DFT results

* Ge<sub>3</sub>SiC in C2/m: r²SCAN+SOC density of states N(E) averaged over approximately E<sub>F</sub> ± 0.4 eV 0.063 states/eV per atom
* Sc3GeTe2 in C2/c: r2SCAN meta-GGA density of states N(E) averaged over approximately E<sub>F</sub> ± 0.4 eV 0.394 states/eV per atom